Calculated properties

[r2SCAN] Y2Ni2Au (P4/mbm): hyperbolic window width = 0.00 eV, mean imaginary dielectric constant ε₂ due to interband transitions at wavelengths of 800 to 2500 nm = 36
[r2SCAN] AgLa₂Ca (No. 71): hyperbolic window width = 0.00 eV, mean imaginary dielectric constant ε₂ due to interband transitions at wavelengths of 800 to 2500 nm = 46
[r2SCAN] Ag₃PtY₄ (No. 123): hyperbolic window width = 0.00 eV, mean imaginary dielectric constant ε₂ due to interband transitions at wavelengths of 800 to 2500 nm = 25
[r2SCAN] Zn₂Ni₃Mn (No. 123): hyperbolic window width = 0.00 eV, mean imaginary dielectric constant ε₂ due to interband transitions at wavelengths of 800 to 2500 nm = 23